Calculated properties

Crystal	Space group	Case	Theory	Maximum S²σ/τ at 300 K [×10¹⁰ W/(m K² s)]	Maximum S²σ/τ at 600 K [×10¹⁰ W/(m K² s)]	Maximum S²σ/τ at 900 K [×10¹⁰ W/(m K² s)]
PbFCl-type ClNdO	-	holes in the valence band	r2SCAN+SOC	34	50	57
In2Te2Se	Cc	electrons	r2SCAN+SOC	11	35	57